Simulation summary

We ran DFT-r2SCAN on Sr$_2$CaZn [P4mm, #99] (remark: doubtful) and found that its electrons' mean free path at 300 K is 8.944 nm.